We ran GLLB-SC on defect chalcopyrite ZnGa2S4 (space group I-4) and found that its calculated offset of the lowest direct bandgap above the fundamental bandgap with the GLLB-SC functional is 0.00 eV.